DFT results

compound  space group  system  functional  lower of the HER and OER driving forces at pH 7 for the most stable facet (HSE06) [eV]
Hg3BeTe4  I-42m  (001) surface, against: water  band alignment (HSE06, as a correction to r2SCAN+rVV10)  -0.24